Simulation summary

CsRb3OBr2 (Immm) by HSE06 hybrid DFT → cell volume (14 atoms) 553.3 Å³, volume per atom 39.52 Å³
Ni12CuGe3 (P4/mmm) by r2SCAN meta-GGA → cell volume 175.5 Å³, number of formula units Z 1
Be3HgO4 (Amm2) by DFT (PBE) → cell volume 162.0 Å³, number of formula units Z 2
Nd2InGa2 (P4/mbm) by r2SCAN+rVV10 → cell volume 245.8 Å³, number of formula units Z 2, volume per atom 24.58 Å³
Zr3Ti3N (P1) by DFT (PBEsol) → cell volume 122.2 Å³, number of atoms in the cell 7
Hf3Zr3MnTe2 (P-62m) by r2SCAN meta-GGA → cell volume (9 atoms) 190.2 Å³, volume per atom 21.13 Å³
LuBi3O4Br4 (I4mm) by r2SCAN+D3(BJ) → cell volume 494.4 Å³, number of atoms in the cell 24
LiRa4Bi3O12 (Im-3m) by r2SCAN meta-GGA → cell volume 639.2 Å³, number of formula units Z 2
BaCaO2 (Pnma) by r2SCAN+rVV10 → cell volume 278.1 Å³, number of formula units Z 4
Ca3In2Sb4 (Pnnm) by SevenNet-0 (machine-learned potential) → cell volume (Z = 2) 564.3 Å³
ilmenite MgSnO3 by r2SCAN+rVV10 → cell volume (hexagonal axes) 335.7 Å³, number of atoms in the cell 30, volume per atom 11.19 Å³
NbIrCo2 (P4/mmm) by DFT-LDA → cell volume (4 atoms) 50.13 Å³